At the r²SCAN level, Ir7Cu (space group Fm-3m) shows an energy above hull of 79 meV/atom, a cohesive energy of 6.64 eV/atom, a states at Fermi level of 1.18 per eV per atom, an unenhanced Sommerfeld coefficient of 22.24 mJ/(mol K²), a density of 20.91 g/cm³ and a formation energy with spin-orbit coupling of 0.063 eV/atom.
According to r²SCAN, Li4Sr2CaAs4 (space group Immm) has an energy above hull of 5 meV/atom, a cohesive energy of 3.25 eV/atom, a states at Fermi level of 0.019 per eV per atom, an unenhanced Sommerfeld coefficient of 0.4 mJ/(mol K²) and a density of 3.96 g/cm³.
According to r²SCAN, Cu2 Fe1 Pt2 (space group C2/m) has an energy above hull of 70 meV/atom, a cohesive energy of 4.96 eV/atom, a states at Fermi level of 0.40 per eV per atom, an unenhanced Sommerfeld coefficient of 4.75 mJ/(mol K²), a density of 14.28 g/cm³ and a formation energy with spin-orbit coupling of -0.181 eV/atom.
According to r²SCAN, Zr2TiSe4 (space group C2/m) has an energy above hull of 21 meV/atom, a cohesive energy of 5.23 eV/atom, a states at Fermi level of 0.38 per eV per atom, an unenhanced Sommerfeld coefficient of 6.23 mJ/(mol K²) and a density of 5.88 g/cm³.
At the r²SCAN level, Co9 Hf1 Sc2 (space group R-3m) shows an energy above hull of 39 meV/atom, a cohesive energy of 4.93 eV/atom, a states at Fermi level of 1.14 per eV per atom, an unenhanced Sommerfeld coefficient of 32.4 mJ/(mol K²), a density of 8.41 g/cm³ and a formation energy with spin-orbit coupling of -0.185 eV/atom.
At the r²SCAN level, Au1 Ba4 In3 (space group P4/mmm) shows an energy above hull of 62 meV/atom, a cohesive energy of 2.92 eV/atom, a states at Fermi level of 0.66 per eV per atom, an unenhanced Sommerfeld coefficient of 12.32 mJ/(mol K²), a density of 6.13 g/cm³ and a formation energy with spin-orbit coupling of -0.568 eV/atom.
According to r²SCAN, Ba1 Sr2 Zn3 (space group P4/mmm) has an energy above hull of 41 meV/atom, a cohesive energy of 1.83 eV/atom, a states at Fermi level of 0.65 per eV per atom, an unenhanced Sommerfeld coefficient of 9.12 mJ/(mol K²) and a density of 4.58 g/cm³.
At the r²SCAN level, In1 Mg8 Pt2 (space group C2/m) shows an energy above hull of 20 meV/atom, a cohesive energy of 2.96 eV/atom, a states at Fermi level of 0.31 per eV per atom, an unenhanced Sommerfeld coefficient of 8.1 mJ/(mol K²), a density of 5.33 g/cm³ and a formation energy with spin-orbit coupling of -0.453 eV/atom.